Within r2SCAN and r2SCAN+rVV10, CaGeSe2 [Pm] (remark: signs depend on the cell's orientation) is found to have a r62^ion of -55.6 pm/V, a r33^ion of 13.8 pm/V, a r11^ion of -8.91 pm/V, a r21^ion of -0.84 pm/V, a r31^ion of 4.31 pm/V and a r13^ion of -3.11 pm/V.
Within r2SCAN and r2SCAN+rVV10, Sr(OH)2·H2O [Pmc21] (remark: signs depend on the cell's orientation) is found to have a r42^ion of -0.34 pm/V, a r51^ion of -0.28 pm/V, a r13^ion of -0.09 pm/V, a r23^ion of 0.11 pm/V and a r33^ion of 0.16 pm/V.
ordered BeSn₀.₅Ge₀.₅As₂ [I-4, no. 82] was studied in r2SCAN meta-GGA (remark: signs depend on the cell's orientation), where its r63^ion equals 0.13 pm/V, its r41^ion equals 0.56 pm/V, its r51^ion equals 0.01 pm/V and its r13^ion equals -0.07 pm/V.
α-anhydrous beryllium sulfate was studied in r2SCAN meta-GGA (remark: signs depend on the cell's orientation), where its r63^ion equals -0.07 pm/V, its r41^ion equals -0.03 pm/V, its r13^ion equals -0.24 pm/V and its r51^ion equals -0.14 pm/V.
ordered MgTe₀.₅Se₀.₅ [Cm, no. 8] was studied in r2SCAN and r2SCAN+rVV10 (remark: signs depend on the cell's orientation), where its r23^ion equals -0.39 pm/V, its r42^ion equals -0.49 pm/V, its r11^ion equals 0.66 pm/V, its r31^ion equals -0.33 pm/V, its r53^ion equals -0.35 pm/V and its r21^ion equals -0.18 pm/V.